r²SCAN run on Na₂Cu₂RuO₆ (C2/m) finished: cell volume = 249.7 Å³, number of atoms in the cell = 22, volume per atom = 11.35 Å³
vdW-DF2 run on BeHg₃S₄ (P4̄3m) finished: unit cell volume = 201.1 Å³, number of atoms in the cell = 8, volume per atom = 25.14 Å³
r²SCAN+rVV10 run on ZnMnF₆ (R3̄) finished: unit cell volume (hexagonal axes) = 269.8 Å³, number of atoms in the cell = 24
r²SCAN+rVV10 run on Cd₂SF₂ (P3̄m1) finished: unit-cell volume = 78.80 Å³, number of atoms in the cell = 5, volume per atom = 15.76 Å³
r²SCAN run on La₂YPd₉ (P4/mmm) finished: unit cell volume (12 atoms) = 217.0 Å³, volume per atom = 18.08 Å³
PET-OMAD-S (machine-learned potential) run on InAl₂As₂Bi (P3m1) finished: volume of the conventional unit cell = 162.3 Å³, number of atoms in the cell = 6, volume per atom = 27.05 Å³
HSE run on CaAuSb (F4̄3m) finished: unit-cell volume = 310.7 Å³, number of atoms in the cell = 12
optPBE-vdW run on Pt₂NiIrAl₆ (P3m1) finished: cell volume V = 157.8 Å³, number of atoms in the cell = 10, volume per atom = 15.78 Å³
r²SCAN run on ordered Hf₀.₇₅Ti₀.₂₅O₂ (C222) finished: unit cell volume = 317.5 Å³, number of atoms in the cell = 24
r²SCAN run on VSnS₄ (Cmmm) finished: unit cell volume = 248.0 Å³, number of atoms in the cell = 12
HISS run on SrCoS₂O₈ (C2/m) finished: unit cell volume = 315.2 Å³, number of atoms in the cell = 24
r²SCAN run on Mg3In5Ga3 (P-62m) finished: unit cell volume = 253.3 Å³, number of formula units Z = 1
r²SCAN+U run on K3CrO(CO3)2 (Cmmm) finished: unit cell volume (Z = 2) = 360.9 Å³
r²SCAN run on Pd₅Zn (Cmcm) finished: unit cell volume (120 atoms) = 1778 Å³
GGA-PBE run on ScV4N5 (P4/mmm) finished: volume of the unit cell (10 atoms) = 154.6 Å³
GGA-PBEsol run on PbGe₃Se₂Te₂ (Fmm2) finished: volume of the conventional unit cell = 857.4 Å³, number of atoms in the cell = 32
PET-OMat-S (machine-learned potential) run on rock salt calcium monoselenide (Fm3̄m) finished: unit cell volume = 212.6 Å³, number of atoms in the cell = 8, volume per atom = 26.57 Å³
r²SCAN+U run on TiV₂O₄ (Cmmm) finished: unit cell volume (14 atoms) = 154.7 Å³, volume per atom = 11.05 Å³
GGA-PBE run on NdNi₅Sn (P6₃/mmc) finished: cell volume V = 412.4 Å³, number of formula units Z = 4
r²SCAN run on NbNiBe₂ (R3̄m) finished: volume of the conventional unit cell (hexagonal axes) = 396.4 Å³, number of formula units Z = 9, volume per atom = 11.01 Å³
r²SCAN run on MgTi₂SnO₆ (R3̄) finished: volume of the unit cell (hexagonal axes, Z = 6) = 801.6 Å³, volume per atom = 13.36 Å³
GGA-PBE run on SnReS4 (Imma) finished: conventional cell volume (Z = 4) = 554.7 Å³
r²SCAN+rVV10 run on Fe7Ge (Im-3m) finished: volume of the unit cell = 189.0 Å³, number of formula units Z = 2
HSE03 run on Sr₆LiMgIn₄ (C2/m) finished: unit cell volume (Z = 2) = 834.8 Å³